Computed values

r²SCAN predicts that rhombohedral In4B6O15 (R3) has a unit cell volume (hexagonal axes) of 988.5 Å³ and a number of formula units Z of 3.

GGA-PBEsol predicts that hexagonal CsGdO2 (P63/mmc) has a volume of the unit cell of 148.4 Å³, a number of formula units Z of 2 and a volume per atom of 18.55 Å³.

GGA-PBEsol gives LaTaO4 (Cmc21) a volume of the unit cell of 323.8 Å³ and a number of atoms in the cell of 24.

AM05 gives WAlO4 (Cmmm) a unit cell volume (Z = 2) of 119.5 Å³.

CHGNet 0.3.0 (machine-learned potential) gives tetragonal ordered ReW0.5Mo0.5O6 (P4mm) a unit cell volume of 224.4 Å³ and a number of atoms in the cell of 16.

GGA-PBEsol gives LaSi2 (I4/mmm) a unit-cell volume of 146.9 Å³, a number of formula units Z of 2 and a volume per atom of 24.49 Å³.

GGA-PBEsol predicts that K2Al2SeS3 (P1) has a unit cell volume of 216.0 Å³, a number of atoms in the cell of 8 and a volume per atom of 27.00 Å³.

LDA predicts that rhombohedral GaBNSb (R3m) has a unit cell volume (hexagonal axes, Z = 3) of 177.4 Å³.

GGA-PBE gives orthorhombic TiIrAl (Pnma) a conventional cell volume of 179.6 Å³ and a number of formula units Z of 4.

PET-MAD-S 1.6 (machine-learned potential) gives trigonal Sc2HfIr2 (P-3m1) a unit-cell volume of 99.16 Å³ and a number of atoms in the cell of 5.

GGA-PBEsol gives tetragonal Hf3TiC4 (P4/mmm) a conventional cell volume of 93.63 Å³ and a number of formula units Z of 1.

r²SCAN gives RaAg2Cu2(CN)6 (Immm) a cell volume V (Z = 2) of 688.8 Å³.